Calculations on the Np-Bi compound NpBi [Fm-3m] with HSE12s yield a magnetic moment of 1.9 μB per atom. Calculations on Mn<sub>4</sub>Nb<sub>2</sub>O<sub>9</sub> (manganese niobium oxide) [P-3c1] with r2SCAN+U yield a magnetic moment of 0.0 μB per atom. Calculations on the Fe-In compound Fe<sub>3</sub>In [P6<sub>3</sub>/mmc] (spins up-up-down) with DFT-r2SCAN yield a magnetic moment of 0.6 μB per atom. Calculations on HfNiGe (hafnium nickel germanide) [F-43m] with r2SCANh yield a magnetic moment of 0.0 μB per atom. Calculations on La<sub>3</sub>Fe<sub>2</sub>Ge<sub>2</sub>N<sub>3</sub> [I4/mmm] with DFT-r2SCAN yield a magnetic moment of 0.4 μB per atom. With r2SCAN+U+rVV10, we obtain for MoC<sub>4</sub>O<sub>4</sub>F<sub>6</sub> [P-1] a magnetic moment of 0.0 μB per atom. With DFT-r2SCAN, we obtain for filled skutterudite YbFe<sub>4</sub>P<sub>12</sub> a magnetic moment of 0.1 μB per atom. Calculations on C10H14CuO4 [P21/c] with r2SCAN+rVV10 yield a magnetic moment of 0.0 μB per atom. With r2SCAN+rVV10, we obtain for LiTcO4 [I-4] a magnetic moment of 0.0 μB per atom. With DFT-r2SCAN, we obtain for α″-Fe<sub>8</sub>N a magnetic moment of 2.3 μB per atom. Experiment gives it a saturation moment per atom of 2.49 μB (α″, at unit-cell volume 205.8 A3). Calculations on Mn3HgTe4 [P1] (-1.5% uniaxial strain along [010]) with HSE12s yield a magnetic moment of 0.0 μB per atom. Calculations on Ni3Rh13 [Amm2] with DFT-r2SCAN yield a magnetic moment of 0.0 μB per atom. With mBEEF, we obtain for PtRe2Se2Te4 [P-6m2] a magnetic moment of 0.1 μB per atom. With r2SCAN+U, we obtain for BaCoSiO<sub>4</sub> [P6<sub>3</sub>] a magnetic moment of 0.0 μB per atom. With MGGAC, we obtain for the Hf-Fe-Ag compound HfFeAg<sub>4</sub> [F-43m] a magnetic moment of 0.3 μB per atom. With DFT-r2SCAN, we obtain for the (0001) facet of Mg-Ni compound MgNi<sub>3</sub> [P6<sub>3</sub>/mmc] (8.2 Å film) (remark: doubtful) a magnetic moment of 0.4 μB per atom. Calculations on the Nb-V-Mo compound Nb<sub>3</sub>V<sub>2</sub>Mo [Cmmm] with DFT-r2SCAN yield a magnetic moment of 0.0 μB per atom. Calculations on FeTi<sub>4</sub>(PO<sub>4</sub>)<sub>6</sub> [P-1] with r2SCAN+U yield a magnetic moment of 0.1 μB per atom. With DFT-r2SCAN, we obtain for the Sc-Hf compound Sc<sub>5</sub>Hf [Amm2] a magnetic moment of 0.4 μB per atom. With HSE03, we obtain for Sc<sub>5</sub>Co<sub>4</sub>Ge (scandium cobalt germanide) [P4/mmm] a magnetic moment of 0.2 μB per atom. Calculations on the Sc-Ti-Fe compound ScTi<sub>3</sub>Fe<sub>8</sub> [R3m] with DFT-r2SCAN yield a magnetic moment of 1.1 μB per atom. Calculations on HgMnCl<sub>6</sub> (mercury manganese chloride) [R-3m] with r2SCAN+U+rVV10 yield a magnetic moment of 0.0 μB per atom. With B3LYP, we obtain for In<sub>7</sub>Ga<sub>24</sub>AlO<sub>48</sub> (indium gallium aluminum oxide) [Cm] a magnetic moment of 0.0 μB per atom. With r2SCAN+rVV10, we obtain for MnSi<sub>6</sub> (manganese silicide) [Cmcm] (on the lattice of MnAl6) a magnetic moment of 0.4 μB per atom.